DFT results

We ran DFT (r2SCAN) on Ca1 Cd1 Pt2 (I4/mmm) and found that its volume of the conventional unit cell (8 atoms) is 147.7 Å³.
We ran rVV10 on Nb5 Se2 (I4/mmm) and found that its volume of the conventional unit cell (Z = 2) is 274.3 Å³.
We ran DFT-PBEsol on fcc Au and found that its volume of the conventional unit cell is 67.85 Å³ and its number of atoms in the cell is 4.
We ran SG4 on Nb3 Rh1 (Pm-3n) and found that its volume of the conventional unit cell is 133.1 Å³ and its number of atoms in the cell is 8.
We ran DFT-PBEsol on Ge1 Ni1 Ti1 (Pnma) and found that its volume of the conventional unit cell (Z = 4) is 161.9 Å³.
We ran DFT-PBEsol on Bi1 Se1 Te1 (C2/m) and found that its volume of the conventional unit cell (Z = 4) is 375.9 Å³.
When C3 Si2 W1 (I-4m2) is calculated with DFT-PBEsol, the volume of the conventional unit cell is 134.6 Å³ and the number of formula units Z is 2.
We ran r2SCAN+D3(BJ) on S7 Ta2 Te1 W2 (P3m1) and found that its volume of the conventional unit cell is 234.7 Å³, its number of atoms in the cell is 12 and its volume per atom is 19.56 Å³.
When Cr4 Mo1 Ti1 (F-43m) is calculated with DFT (r2SCAN), the volume of the conventional unit cell (Z = 4) is 313.2 Å³.
We ran DFT (r2SCAN) on Au3 Zn1 (I4/mmm) and found that its volume of the conventional unit cell is 266.2 Å³ and its number of atoms in the cell is 16.
We ran r2SCANh on MgZnS2 (I-42d) and found that its volume of the conventional unit cell (16 atoms) is 337.8 Å³ and its volume per atom is 21.11 Å³.
We ran DFT (r2SCAN) on Sr2ZnSbBi (Pmmn) and found that its volume of the conventional unit cell (10 atoms) is 330.5 Å³ and its volume per atom is 33.05 Å³.
When Pb1 Si1 Sn2 (P3m1) is calculated with r2SCAN+SOC, the volume of the conventional unit cell (8 atoms) is 259.3 Å³.
When MoMnGaC (P-3m1) is calculated with DFT (r2SCAN), the volume of the conventional unit cell (Z = 2) is 98.06 Å³.
When Au2 In3 P5 (P4/mmm) is calculated with MS1, the volume of the conventional unit cell (10 atoms) is 207.6 Å³.
We ran HSEsol on Ti2Nb2CN3 (P4mm) and found that its volume of the conventional unit cell (8 atoms) is 79.44 Å³ and its volume per atom is 9.930 Å³.